## Mg2Sn2As3P (space group C2), Mg vacancy
r2SCAN+rVV10 with HSE06 band edges results
ε(2+/+) − E_v: 0.26 eV
E_c − ε(2+/+): 1.23 eV
ε(+/0) − E_v: 0.55 eV
E_c − ε(+/0): 0.94 eV
ε(0/2-) − E_v: 0.69 eV
E_c − ε(0/2-): 0.79 eV

## GeBiTe3 (space group No. 148), keeping the SiBiTe3 lattice
PET-OMat-S+D3(BJ) (machine-learned potential) results
min. optical phonon freq. at Γ (imag. as negative): 26.62 cm^-1

## Co2(TeO3)F2 (space group Pnma)
r2SCAN+U and HSE06 results
low-frequency dielectric constant: 8

## Pt3Cu3Ga2 (space group No. 47)
HSE06 hybrid DFT results
min. optical phonon freq. at Γ (imag. as negative): 67.36 cm^-1

## YCrBr6 (space group No. 5)
HSE06 hybrid DFT results
maximum absolute site-projected moment within Cr spheres: 2.93 μB

## Ti3Rh5Al4 (space group No. 25)
MACE-MPA-0 (machine-learned potential) results
min. optical phonon freq. at Γ (imag. as negative): -32.75 cm^-1

## Sc12MgAl3 (space group No. 123)
r2SCAN meta-GGA results
logarithmic volume derivative of the magnetic moment: 0.58
bulk modulus: 61.5 GPa

## Hf6GaSb2 (space group No. 189)
r2SCAN meta-GGA results
N(E_F) including spin-orbit coupling: 0.29 per eV per atom

## WS2(0001) deposited on BiGaO3(010)
r2SCAN+rVV10 results
interfacial work of separation: 0.23 J/m²
closest atomic contact across the interface: 3.52 Å
interfacial dipole shift: 0.07 eV

## Sn4Zn2S3Se3 (space group No. 156)
GAM results
computed direct gap E_g,dir: 0.779 eV

## Ag2SF (space group Imma)
r2SCAN meta-GGA results
occupation n_4d per Ag atom: 9.7
occupied Ag 4d band centre relative to E_F: -3.38 eV
occupation n_3p per S atom: 4.7
occupied S 3p band centre relative to E_F: -3.44 eV
occupation n_2p per F atom: 5.7
occupied F 2p band centre relative to E_F: -4.57 eV

## Na3YNp2S6 (space group No. 12)
r2SCAN meta-GGA results
E_f: -2.0 eV/atom

## MnRh4ZnGa2 (space group No. 123)
r2SCAN meta-GGA results
volume: 14 Å³/atom

## Nb14WPd (space group Cmmm)
r2SCAN meta-GGA results
E_f: 0.0 eV/atom

## K2FeP2O7(001) surface (space group No. 113), terminated by 2 K over 2 O, from the bulk band edges
r2SCAN+U results
surface ionization potential: 2.6 eV

## NaSr3RuO6 (space group No. 167)
r2SCAN meta-GGA results
bulk-to-shear modulus ratio: 1.73
speed of sound (longitudinal): 5.96 km/s
transverse sound velocity: 3.40 km/s
average elastic wave velocity v_m: 3.78 km/s
θ_D: 467 K
minimum lattice contribution to the thermal conductivity: 1.2 W/m·K

## K2LiTiAs2 (space group No. 72), absolute temperature 600 K
r2SCAN+rVV10 results
median phonon MFP for thermal transport: 11 nm
κ-weighted median phonon speed: 2.3 km/s
κ-weighted median phonon relaxation time: 4.8 ps

## ScSbTe3 (space group No. 62)
r2SCAN+rVV10 results
mean atoms-in-molecules (AIM) charge on Sc: 1.68 e
mean atoms-in-molecules (AIM) charge on Sb: 0.62 e
mean atoms-in-molecules (AIM) charge on Te: -0.76 e

## BiNbO4 (space group No. 36)
SCAN results
computed bandgap: 3.0 eV
expt.: BiNbO4 (phase not stated): band gap = 3.5 eV

## La3RuGa2Zn3 (space group No. 189)
r2SCAN meta-GGA results
remark: doubtful
polycrystalline shear wave velocity: 1.970 km/s

## Au2SnSb (space group No. 123)
r2SCAN meta-GGA results
real part of the dielectric function at 633 nm: -25
Im(ε) at 633 nm: 26

## Rb3H3P2O8 (space group C2/m)
HSE06 hybrid DFT results
computed bandgap: 6.9 eV

## MgO (space group Fm-3m), Ga on Mg's site, in the growth that favours it most
r2SCAN with HSE06 band edges results
remark: further charges may be stable
formation energy ΔE_f with the Fermi level at the center of the bandgap: 0.24 eV

## VFe4Pd (space group F-43m)
r2SCAN + spin-orbit coupling results
orbital moment μ_L of V for spins parallel to the a axis: -0.031 μB
orbital moment μ_L of Fe for spins parallel to the a axis: 0.041 μB
orbital moment μ_L of Pd for spins parallel to the a axis: 0.037 μB